Computed values

With DFT (PBEsol), we obtain for CdAl2S4 (cadmium aluminum sulfide) in P-42m a cell volume (7 atoms) of 154.0 Å³.

With HSE06+D3, we obtain for MgGa2Se4 (magnesium gallium selenide) in P-42m a conventional cell volume of 169.3 Å³ and a number of atoms in the cell of 7.

With DFT (PBEsol), we obtain for MgCd5Te6 in P3m1 a conventional cell volume (12 atoms) of 405.4 Å³ and a volume per atom of 33.79 Å³.

With DFT (PBEsol), we obtain for CsYHgSe3 in Cmcm a conventional cell volume (24 atoms) of 732.3 Å³.

Calculations on 1T-Sc2CCl2 in P-3m1 with r²SCAN+D3(BJ) yield a volume of the unit cell of 90.01 Å³, a number of formula units Z of 1 and a volume per atom of 18.00 Å³.

With r2SCAN meta-GGA, we obtain for Hf2TiNi2Pd2As4 in Pm a volume of the conventional unit cell (Z = 1) of 180.4 Å³.

Calculations on Be10P2Se7 in I-4m2 with r²SCAN+rVV10 yield a unit cell volume of 607.2 Å³ and a number of atoms in the cell of 38.

Calculations on Nb2SO3 in Pm with HSE06+D3(BJ) yield a cell volume V of 84.49 Å³, a number of formula units Z of 1 and a volume per atom of 14.08 Å³.